We ran r2SCAN+D3(BJ) on SiSe2 (Pa-3) and found that its volume of the unit cell is 229.8 Å³ and its number of atoms in the cell is 12.
We ran LDA on Ti6N (P-31m, No. 162) and found that its volume of the unit cell is 101.7 Å³ and its number of atoms in the cell is 7.
When Ga3PAs2 (I-4m2, No. 119) is calculated with GFN1-xTB (tight binding), the volume of the unit cell (Z = 2) is 281.7 Å³.
We ran HSE12 on La5Pb2O12 (C2/m) and found that its volume of the unit cell (38 atoms) is 617.3 Å³ and its volume per atom is 16.25 Å³.
We ran PBEsol on Ga3B2As5 (R3m, No. 160) and found that its volume of the unit cell (hexagonal axes) is 566.0 Å³ and its number of atoms in the cell is 30.
We ran PBE on silver subfluoride (Ag2F) (P-3m1) and found that its volume of the unit cell is 46.37 Å³ and its number of formula units Z is 1.
We ran PBE+D3(BJ) on ZrSeTe (R3m, No. 160) and found that its volume of the unit cell (hexagonal axes) is 243.2 Å³, its number of formula units Z is 3 and its volume per atom is 27.02 Å³.
We ran r2SCAN on TaAl (P4/mmm, No. 123) and found that its volume of the unit cell (2 atoms) is 33.12 Å³ and its volume per atom is 16.56 Å³.
When InGaAsSb (Pm, No. 6) is calculated with PBEsol, the volume of the unit cell is 341.0 Å³ and the number of atoms in the cell is 12.
We ran LDA on Na2Mg2CTe (Pmm2, No. 25) and found that its volume of the unit cell is 138.5 Å³, its number of atoms in the cell is 6 and its volume per atom is 23.09 Å³.
When Hf2MoN (Immm) is calculated with SevenNet-l3i5 (machine-learned potential), the volume of the unit cell is 127.0 Å³ and the number of atoms in the cell is 8.
When Mg3Ir2RhGa3 (P-62m, No. 189) is calculated with SG4, the volume of the unit cell is 137.6 Å³, the number of formula units Z is 1 and the volume per atom is 15.29 Å³.